A (112)-oriented surface of zinc orthoborate [#58] was studied in r²SCAN, where its surface formation energy equals 0.69 J m-2.
A (001)-oriented surface of Ba₇TeSe₅ [#63] (terminated by half a plane of BaTe, with Ba beneath) was studied in r2SCAN+rVV10, where its surface formation energy equals 0.42 J m-2.
A (100)-oriented surface of ScZr₂Co [#62] (d_slab = 15.4 Å) was studied in HSE (remark: doubtful: it includes the strain energy of another functional's geometry), where its surface formation energy equals 1.85 J m-2.
Within r²SCAN, a (010)-oriented surface of SnIrO₄ [#14] is found to have a surface formation energy of 1.83 J m-2.
A (011)-oriented surface of CsI₇ [#63] was studied in r2SCAN+rVV10, where its surface formation energy equals 0.15 J m-2.
A (101̄0)-oriented surface of Cs₃F₂Cl [#164] (d_slab = 15.2 Å) was studied in r²SCAN, where its surface formation energy equals 0.34 J m-2.
Within r²SCAN, the (10-11) surface of TiCrGe [P-62m] is found to have a surface formation energy of 1.99 J m-2.
Within r2SCAN+rVV10, a (110)-oriented surface of Ra₂YMoO₆ [#225] (d_slab = 11.9 Å) (remark: doubtful: it includes the strain energy of another functional's geometry) is found to have a surface formation energy of 1.51 J m-2.
The (10-1) surface of Fr2Nd2MgCdPo6 [P21/m] was studied in r2SCAN+rVV10, where its surface formation energy equals 0.35 J m-2.
The (111) surface of Lu2Sn2O7 [Fd-3m] was studied in r²SCAN (remark: may be polar), where its surface formation energy equals 1.56 J m-2.
A (001)-oriented surface of Mg(H₂SO₄)₂(HSO₄)₂ [#14] (O-terminated, with H (out of HO₂), 2 O (out of HO₂), H (out of HO), O, half a plane of S, O (out of HO), O, H (out of HO₂), 2 O (out of HO₂) and Mg beneath) was studied in r2SCAN+rVV10, where its surface formation energy equals 0.41 J m-2.
A (211)-oriented surface of MgCu [#221] was studied in r²SCAN (remark: perhaps lowered by a distortion), where its surface formation energy equals 1.22 J m-2.
Within WC, a (110)-oriented surface of BeHgS₂ [#122] (d_slab = 3.8 Å) (remark: doubtful: it includes the strain energy of another functional's geometry) is found to have a surface formation energy of 0.35 J m-2.
A (001)-oriented surface of Ca₃LaCr₂Ti₂O₁₂ [#1] was studied in r²SCAN, where its surface formation energy equals 1.32 J m-2.
Within r2SCAN+rVV10, the (310) surface of Li3CuO3 [P42/mnm] (remark: perhaps lowered by a distortion) is found to have a surface formation energy of 1.39 J m-2.
Within SevenNet-l3i5 (machine-learned potential), a (100)-oriented surface of SrMnRhGe₂ [#119] (d_slab = 8.2 Å) is found to have a surface formation energy of 0.84 J m-2.
Within r2SCAN+rVV10, a (201̄)-oriented surface of MgSiAsP [#9] is found to have a surface formation energy of 0.94 J m-2.
Within r²SCAN, a (112̄0)-oriented surface of MgZn₄InGaO₈ [#160] is found to have a surface formation energy of 1.18 J m-2.
Within HSE, a (101)-oriented surface of Ag₄Sn [#87] (d_slab = 3.5 Å) (remark: doubtful: it includes the strain energy of another functional's geometry) is found to have a surface formation energy of 0.82 J m-2.
A (110)-oriented surface of Mg₃Pd₂In [#123] (d_slab = 8.7 Å) was studied in LDA (remark: doubtful: it includes the strain energy of another functional's geometry), where its surface formation energy equals 1.18 J m-2.
Within GGA-PBEsol, a (112̄0)-oriented surface of MgPbSSe [#187] (d_slab = 3.9 Å) is found to have a surface formation energy of 0.24 J m-2.
The (11-20) surface of CsReCl6 [R-3] (14.0 Å film) was studied in PET-OMat-S (machine-learned potential), where its surface formation energy equals 0.03 J m-2.
Within r2SCAN+rVV10, a (013)-oriented surface of YPdSb [#62] is found to have a surface formation energy of 1.29 J m-2.
Within r²SCAN, a (101̄0)-oriented surface of Ti₂ZnC MAX phase (terminated by Zn (out of Ti₂Zn), with 2 Ti (out of Ti₂Zn) and 2 C beneath) is found to have a surface formation energy of 1.67 J m-2.